rhombohedral Cs3Sc3SnS8 (space group R-3m, rhombohedral) | r2SCAN+rVV10 | ΔE_hull 40 meV/atom | energy of cohesion 4.60 eV atom⁻¹ | density 3.74 g cm⁻³ | heat of formation with spin-orbit effects included -1.729 eV atom⁻¹
C13H18BrClO3 (space group P21) | r2SCAN+rVV10 | ΔE_hull 161 meV/atom | energy of cohesion 4.54 eV atom⁻¹ | density 1.68 g cm⁻³
rhombohedral VHTeSe (space group R3m, rhombohedral) | r2SCAN+rVV10 | ΔE_hull 113 meV/atom | energy of cohesion 3.57 eV atom⁻¹ | density 6.36 g cm⁻³ | heat of formation with spin-orbit effects included -0.450 eV atom⁻¹
LiTlCdBr4 (space group P21/m) | r2SCAN+rVV10 | ΔE_hull 78 meV/atom | energy of cohesion 2.76 eV atom⁻¹ | density 5.26 g cm⁻³ | heat of formation with spin-orbit effects included -1.127 eV atom⁻¹
hexagonal TlCaP3O9 (space group P-6c2, hexagonal) | DFT (r2SCAN) | ΔE_hull 0.0 meV/atom | energy of cohesion 5.31 eV atom⁻¹ | density 3.69 g cm⁻³ | heat of formation with spin-orbit effects included -2.449 eV atom⁻¹
monoclinic SrBiGaO5 (space group C2/c, monoclinic) | DFT (r2SCAN) | ΔE_hull 10 meV/atom | energy of cohesion 4.57 eV atom⁻¹ | density 6.41 g cm⁻³ | heat of formation with spin-orbit effects included -1.871 eV atom⁻¹
RbKZnSn (space group P21/m) | DFT (r2SCAN) | ΔE_hull 0.0 meV/atom | energy of cohesion 1.82 eV atom⁻¹ | density 3.43 g cm⁻³ | heat of formation with spin-orbit effects included -0.243 eV atom⁻¹
monoclinic Cu2HfS3 (space group P21/m, monoclinic) | r2SCAN+rVV10 | ΔE_hull 93 meV/atom | energy of cohesion 4.96 eV atom⁻¹ | density 5.84 g cm⁻³ | heat of formation with spin-orbit effects included -0.927 eV atom⁻¹